DFT results

| crystal | space group | case | functional | remark | result |
|---|---|---|---|---|---|
| Zn$_2$Si$_2$AsP$_3$ | C2 | at 600 K | r²SCAN | - | lattice thermal conductivity within one 100 nm grain (a) 4.4 W/(m K); lattice thermal conductivity within one 100 nm grain (b) 4.1 W/(m K); lattice thermal conductivity within one 100 nm grain (c) 4.3 W/(m K) |
| C$_2$H$_3$K$_2$O$_5$P | P2$_1$/c | at 300 K | r2SCAN+rVV10 | - | lattice thermal conductivity within one 100 nm grain (a) 1.1 W/(m K) |
| CrO$_5$Se | P$\bar{1}$ | at 600 K | r²SCAN | - | lattice thermal conductivity within one 100 nm grain (a) 1.9 W/(m K); lattice thermal conductivity within one 100 nm grain (b) 1.9 W/(m K); lattice thermal conductivity within one 100 nm grain (c) 2.8 W/(m K) |
| ThAgTlSe$_3$ | Cmcm | at 300 K | r2SCAN+rVV10 | - | lattice thermal conductivity within one 100 nm grain (a) 0.73 W/(m K); lattice thermal conductivity within one 100 nm grain (b) 0.22 W/(m K); lattice thermal conductivity within one 100 nm grain (c) 0.60 W/(m K) |
| NASICON-type calcium titanium phosphate | - | at 300 K | r²SCAN | - | lattice thermal conductivity within one 100 nm grain (a) 1.6 W/(m K); lattice thermal conductivity within one 100 nm grain (b) 1.6 W/(m K) |
| Sr$_2$TiO$_4$ (strontium orthotitanate) | P2$_1$/c | at 300 K | r²SCAN | - | lattice thermal conductivity within one 100 nm grain (a) 1.5 W/(m K); lattice thermal conductivity within one 100 nm grain (b) 2.0 W/(m K); lattice thermal conductivity within one 100 nm grain (c) 1.5 W/(m K) |
| Sn$_2$Cd$_2$SbP$_3$ | C2 | at 600 K | r2SCAN+rVV10 | - | lattice thermal conductivity within one 100 nm grain (a) 1.9 W/(m K); lattice thermal conductivity within one 100 nm grain (b) 1.8 W/(m K); lattice thermal conductivity within one 100 nm grain (c) 2.0 W/(m K) |
| WMo3Te4S4 | P-6m2 | at 600 K | r2SCAN+rVV10 | metallic, and in good metals electrons carry most of the heat; the lattice part leaves out scattering by electrons, so may be too high | lattice thermal conductivity within one 100 nm grain (a) 14 W/(m K); lattice thermal conductivity within one 100 nm grain (b) 14 W/(m K); lattice thermal conductivity within one 100 nm grain (c) 0.21 W/(m K) |
| Ca$_6$SeS$_5$ | C2/m | at 300 K | r²SCAN | - | lattice thermal conductivity within one 100 nm grain (a) 6.3 W/(m K); lattice thermal conductivity within one 100 nm grain (b) 5.7 W/(m K); lattice thermal conductivity within one 100 nm grain (c) 6.5 W/(m K) |
| Al$_2$Cu$_2$Se$_3$S | C2 | at 600 K | r²SCAN | - | lattice thermal conductivity within one 100 nm grain (a) 1.6 W/(m K); lattice thermal conductivity within one 100 nm grain (b) 1.5 W/(m K); lattice thermal conductivity within one 100 nm grain (c) 1.4 W/(m K) |
| Ag$_2$Y$_2$Te$_3$Se | Cm | at 300 K | r2SCAN+rVV10 | - | lattice thermal conductivity within one 100 nm grain (a) 0.71 W/(m K); lattice thermal conductivity within one 100 nm grain (b) 0.68 W/(m K); lattice thermal conductivity within one 100 nm grain (c) 0.58 W/(m K) |
| Mn$_3$B$_4$ | Immm | at 600 K | r²SCAN | metallic, and in good metals electrons carry most of the heat; by PBEsol, their part is 22 W/(m K) at 300 K; the lattice part leaves out scattering by electrons, so may be too high | lattice thermal conductivity within one 100 nm grain (a) 18 W/(m K); lattice thermal conductivity within one 100 nm grain (b) 14 W/(m K); lattice thermal conductivity within one 100 nm grain (c) 10 W/(m K) |
| Sn$_2$AgAs$_3$ | Cc | at 300 K | r2SCAN+rVV10 | metallic, and in good metals electrons carry most of the heat; the lattice part leaves out scattering by electrons, so may be too high | lattice thermal conductivity within one 100 nm grain (a) 1.7 W/(m K); lattice thermal conductivity within one 100 nm grain (b) 1.6 W/(m K); lattice thermal conductivity within one 100 nm grain (c) 1.9 W/(m K) |
| AlIn$_2$AsSe$_3$ | Cm | at 300 K | r2SCAN+rVV10 | - | lattice thermal conductivity within one 100 nm grain (a) 1.9 W/(m K); lattice thermal conductivity within one 100 nm grain (b) 4.9 W/(m K); lattice thermal conductivity within one 100 nm grain (c) 2.1 W/(m K) |
| Re$_2$CoBa$_4$O$_{12}$ | R$\bar{3}$m | at 600 K | r2SCAN+U | - | lattice thermal conductivity within one 100 nm grain (a) 1.8 W/(m K); lattice thermal conductivity within one 100 nm grain (b) 1.8 W/(m K); lattice thermal conductivity within one 100 nm grain (c) 1.3 W/(m K) |
| Al$_3$CuAs$_2$Se$_2$ | P$\bar{4}$m2 | at 600 K | r²SCAN | - | lattice thermal conductivity within one 100 nm grain (a) 3.5 W/(m K); lattice thermal conductivity within one 100 nm grain (b) 3.5 W/(m K); lattice thermal conductivity within one 100 nm grain (c) 1.2 W/(m K) |